According to r²SCAN, LaHfNbO6 [P-31c] has a mean phonon frequency (La) of 111 cm-1, a mean phonon frequency (Hf) of 152 cm-1, a mean phonon frequency (Nb) of 248 cm-1 and a mean phonon frequency (O) of 423 cm-1.

At the r²SCAN level, Ba2CaSeO6 [Fm-3m] shows a mean phonon frequency (Ba) of 109 cm-1, a mean phonon frequency (Ca) of 251 cm-1, a mean phonon frequency (Se) of 321 cm-1 and a mean phonon frequency (O) of 413 cm-1.

According to r²SCAN, Zn2SnSiN4 [Pmn2_1] has a mean phonon frequency (Zn) of 187 cm-1, a mean phonon frequency (Sn) of 190 cm-1, a mean phonon frequency (Si) of 513 cm-1 and a mean phonon frequency (N) of 587 cm-1.

According to r²SCAN, CaAl2Sb2O7 [R32] has a mean phonon frequency (Ca) of 186 cm-1, a mean phonon frequency (Al) of 481 cm-1, a mean phonon frequency (Sb) of 167 cm-1 and a mean phonon frequency (O) of 450 cm-1.